Ti2Cr2CuTe8 (Imm2); r²SCAN; volume of the conventional unit cell 696.2 Å³; number of atoms in the cell 26
CsNa2Sb (Fm-3m); GGA-PBEsol; volume of the conventional unit cell (16 atoms) 509.8 Å³
GaTe (gallium telluride) (P63mc); PBE+D3(BJ); volume of the conventional unit cell 477.7 Å³; number of formula units Z 8
Co4Al3Si (P4/mmm); MACE-MPA-0 (machine-learned potential); volume of the conventional unit cell (8 atoms) 90.12 Å³
corundum-type In2O3 (R-3c); DFT-LDA; volume of the conventional unit cell (hexagonal axes, 30 atoms) 373.3 Å³
MnCuCo4Sn2 (P4/mmm); PET-OMat-S (machine-learned potential); volume of the conventional unit cell 213.8 Å³; number of formula units Z 2
CsBe4As3 (P4/mmm); DFT-LDA; volume of the conventional unit cell (Z = 1) 141.8 Å³
AgF4 (Cmce); GGA-PBE; volume of the conventional unit cell 333.2 Å³; number of atoms in the cell 20